Simulation summary

Q: What does r²SCAN+rVV10 give for H40N20O10Si30 glass (2.102 g/cc) (remark: a learned potential made the glass)?
A: The harmonic heat capacity (100 K) is 0.280 J/(g K), the harmonic heat capacity (150 K) is 0.443 J/(g K), the harmonic heat capacity (200 K) is 0.597 J/(g K), the harmonic heat capacity (250 K) is 0.744 J/(g K), the harmonic heat capacity (300 K) is 0.876 J/(g K) and the harmonic heat capacity (400 K) is 1.09 J/(g K).